First-principles data

PtGaO₂ in R-3m
functional: r²SCAN+rVV10
total magnetic moment per formula unit: 0.00 μB

ZnCo2Ge in Fm-3m
functional: DFT (PBE)
total magnetic moment per formula unit: 0.12 μB

W₅Al in Cmmm
functional: revTPSS
total magnetic moment per formula unit: 0.00 μB

CsI₂Cl in R3m
functional: DFT (r2SCAN)
total magnetic moment per formula unit: 0.00 μB

CuV₂(PO₄)₃ in C2
functional: r²SCAN+U
total magnetic moment per formula unit: 2.00 μB

MnSbSe4 in C2/m
functional: optB86b-vdW
remark: the magnetic order is undecided
total magnetic moment per formula unit: 2.37 μB

Al2VO4 in Pmmn
functional: r²SCAN+U
total magnetic moment per formula unit: 0.00 μB

NbCo2 in P63/mmc
functional: MS0
total magnetic moment per formula unit: 2.69 μB

HoNi₃B₂ in P6/mmm
functional: DFT (r2SCAN)
remark: not the ground state
total magnetic moment per formula unit: 3.72 μB

CdZn2Se3 in Cc
functional: r²SCAN+rVV10
total magnetic moment per formula unit: 0.00 μB

aluminium oxyfluoride in P4/mmm
functional: DFT (r2SCAN)
total magnetic moment per formula unit: 0.00 μB

CsCuHfSe₃ in Cmcm
functional: DFT (r2SCAN)
total magnetic moment per formula unit: 0.00 μB

LiBa₂(HF₂)F₄ in Amm2
functional: r²SCAN+rVV10
total magnetic moment per formula unit: 0.00 μB

barium cobaltite in C2/c
functional: r²SCAN+U
total magnetic moment per formula unit: 0.00 μB

La₂Fe₃ in P-3m1
functional: DFT (r2SCAN)
remark: other calculations of this phase find no net moment
total magnetic moment per formula unit: 4.76 μB

LiCeS2 in R-3m
functional: AM05
remark: another spin order may be lower
total magnetic moment per formula unit: 1.00 μB

CeAgPb in P6₃mc
functional: PBEsol+SOC
remark: other calculations of this phase find no net moment
total magnetic moment per formula unit: 0.96 μB

Ag21Hg3Si7BO32 in R3
functional: DFT (r2SCAN)
remark: the magnetic order is undecided
total magnetic moment per formula unit: 5.92 μB

CdNi₃O₄ in Pm-3m
functional: PW91
remark: another spin order may be lower
total magnetic moment per formula unit: 5.75 μB

V₂Mo₂H in P-4m2
functional: DFT (r2SCAN)
total magnetic moment per formula unit: 0.00 μB

Ba2GeO4 in I4/mmm
functional: r²SCAN0
total magnetic moment per formula unit: 0.00 μB

Li2Tl2SiTe4 in Ibam
functional: r²SCAN+rVV10
total magnetic moment per formula unit: 0.00 μB

iron monoboride in Pnma
functional: vdW-DF-cx
total magnetic moment per formula unit: 1.11 μB

Na₄CuVO₅ in Cmcm
functional: PBE+U
remark: another spin order may be lower
total magnetic moment per formula unit: 2.00 μB

V7S13 in P-3
functional: DFT (r2SCAN)
remark: the magnetic order is undecided
total magnetic moment per formula unit: 9.0 μB

Mn₂VAl₃ in P4/mmm
functional: PBEsol+SOC
remark: another spin order may be lower
total magnetic moment per formula unit: 4.92 μB

YBiO₄ in P2₁/c
functional: DFT (r2SCAN)
total magnetic moment per formula unit: 0.00 μB

Sc₃Hf₄NbN₈ in P4/mmm
functional: DFT-LDA
total magnetic moment per formula unit: 0.00 μB

AlVTe₄ in P2/m
functional: PBE+D3(BJ)
remark: another spin order may be lower
total magnetic moment per formula unit: 0.92 μB

Cr4PtGaS8 in F-43m
functional: HSE12s
remark: doubtful: the run may have ended in a false, metastable or unconverged electronic or spin state; another spin order may be lower
total magnetic moment per formula unit: 13.00 μB

LuUO4 in I41/amd
functional: hybrid DFT (HSE06)
total magnetic moment per formula unit: 1.00 μB

zeta-dimanganese nitride
functional: DFT-LDA
remark: other calculations of this phase find no net moment
total magnetic moment per formula unit: 4.38 μB